Computed values

When CuTcBr6 in #12 is calculated with r²SCAN+rVV10, the effective mass of electrons along the crystallographic b axis is 2.0 m0 and the electron effective mass along a direction 2° from [101] is 5.0 m0.
When interstitial selenium (Se(i)) diffusion in 3R-molybdenum diselenide (path: the easiest) is calculated with r²SCAN+rVV10 on a learned potential's paths, the barrier height for migration is 1.05 eV.
We ran r²SCAN+rVV10 on BiCmBr6 in C2 and found that its mean net atomic charge of Bi from Bader analysis is 1.52 e, its average Bader charge of Cm is 1.93 e and its mean net atomic charge of Br from Bader analysis is -0.58 e.
When NH4I in #129 is calculated with r²SCAN+rVV10, the N c-axis RMS displacement at 298 K is 0.175 Å, the rms displacement of N perpendicular to c at 298 K is 0.169 Å, the H c-axis RMS displacement at 298 K is 0.236 Å, the rms displacement of H perpendicular to c at 298 K is 0.231 Å, the I c-axis RMS displacement at 298 K is 0.156 Å and the rms displacement of I perpendicular to c at 298 K is 0.158 Å.
When NaCu2AmF8 in #97 is calculated with r²SCAN shifted to the HSE06 gap, the photon energy at which the direct absorption coefficient reaches 1 μm⁻¹ is 3.27 eV, the computed onset energy in excess of the band gap Eg is 0.02 eV, the photon energy at which the direct absorption coefficient reaches 10 μm⁻¹ is 3.29 eV, the coefficient of direct absorption for 589 nm light is 0.00 per μm and the limiting efficiency of a 0.5-micrometre-thick solar cell based on the direct absorption spectrum is 2.4 %.
When La2CoRuSi2 in #115 is calculated with DFT (r2SCAN), the C11 is 177 GPa, the C12 is 62.9 GPa, the C13 is 34.2 GPa, the C33 is 52.2 GPa, the C44 is 27.2 GPa and the C66 is 98.5 GPa.
When Sc4Zn in #139 is calculated with DFT (r2SCAN), the net magnetization is 0.28 T and the spin polarization at the Fermi level is 13 %.
We ran DFT (r2SCAN) on Zr3PdZn8 in R3m and found that its slope of ln(magnetic moment) vs. ln(volume) is 0.76 and its hydrostatic bulk modulus is 120 GPa.
When K3RuO3 in #136 is calculated with DFT (r2SCAN), the maximum magnetic moment on an individual atom is 1.55 Bohr magnetons, the net magnetization is 0.00 T and the lowest energy among non-FM spin configurations, referenced to FM is -89 meV per magnetic atom.
When Cs3Al2P3 in #11 is calculated with r²SCAN+rVV10, the C46 is 1.0 GPa.
We ran DFT (r2SCAN) on Sr2Pd3AlSi4 in P-4m2 and found that its absolute value of eQV_zz/h at the aluminum nucleus is 4.55 MHz and its highest ν_NQR(Al) is 1.37 MHz.
When a substitutional gallium impurity at the zinc site (3-fold site) in Sr2PdZn5 in #11 (1 out of 20) is calculated with DFT (r2SCAN), the D(E) averaged from about 0.4 eV below to about 0.4 eV above EF is 0.447 states/eV per atom.
We ran DFT (r2SCAN) on La4AgGa2 in R-3m and found that its bare Drude plasma energy is 2.35 eV, its minimum unscreened plasma energy over polarizations is 2.22 eV, its lowest-energy plasmon is 11.22 eV, its LSPR quality factor −ε′/ε″ (λ = 633 nm) is 0.01, its percentage of solar radiation absorbed by an opaque slab is 43 % and its daylight transmittance of a 10 nm film is 25 %.
When Rb2UNbO6 in Fm-3m is calculated with r²SCAN+U, the magnetization M is 0.00 Bohr magnetons per atom.
In the lab, GeSe2 (layered, α-GeS2 type, P21/c) shows a density of 4.39 g/cm³. When germanium diselenide in #152 is calculated with DFT (r2SCAN), the mass density is 4.666 g/cm³, the mean nearest-neighbour (NN) spacing is 2.382 Å, the a-axis length is 6.184 Å, the c-axis lattice parameter is 7.433 Å and the average nearest-neighbor distance at the 2-coordinate Se site is 2.385 Å.
When ZrVCl6 in #163 is calculated with r²SCAN with spin–orbit coupling, the magnetocrystalline anisotropy K is -0.015 MJ/m³ and the magnetocrystalline anisotropy energy is -0.018 meV per magnetic atom.
When CsPaO3 in Pm-3m (gap: own, wavelength: 589, thickness: 500) is calculated with DFT (r2SCAN), the computed optical absorption edge minus bandgap is 0.58 eV, the computed EP at the smallest direct gap is 0.00 eV, the refractive index at a wavelength of 589 nm is 2.25 and the Δn(589 nm) is 0.000.
When CaLa2Sn5 in #63 is calculated with DFT (r2SCAN), the CIELAB lightness L* is 80, the CIELAB red-green coordinate a* is 1, the b* value is 3 and the metric chroma C*ab is 3.
When Ag7Hf6F31 in #148 is calculated with DFT (r2SCAN), the B0 is 92 GPa.
We ran DFT (r2SCAN) on delta-Pd2Al3 in #164 and found that its interband imaginary permittivity ε″ at 0.5 eV is 25, its interband imaginary permittivity ε″ at 0.75 eV is 18, its interband imaginary permittivity ε″ at 1 eV is 9.3, its interband imaginary permittivity ε″ at 1.25 eV is 8.5, its interband imaginary permittivity ε″ at 1.5 eV is 12 and its interband imaginary permittivity ε″ at 2 eV is 18.
When L21 LaAg2In(110) surface (LaAg2In-terminated, with LaAg2In beneath) is calculated with DFT (r2SCAN), the out-of-plane displacement of outer lanthanum atoms (positive away from the slab centre) is 0.04 Å, the out-of-plane displacement of outer silver atoms (positive away from the slab centre) is 0.12 Å and the out-of-plane displacement of outer indium atoms (positive away from the slab centre) is -0.15 Å.
We ran SevenNet-l3i5 (machine-learned potential) on NiTaP2 in #194 and found that its minimum optical phonon frequency ω_min at the Γ point (imaginary modes negative) is 77.97 cm⁻¹.
We ran DFT (r2SCAN) on CaLa2Ir9 in R-3m and found that its mean Ca Bader volume is 12.5 Å³, its mean La Bader volume is 19.1 Å³ and its mean Ir Bader volume is 18.8 Å³.
Experimentally, Rb2TiBr6 (Fm-3m) has a formation enthalpy of -1517 kJ/mol. When Rb2TiBr6 in Fm-3m is calculated with MS1, the formation energy from the elements is -1.66 eV atom⁻¹.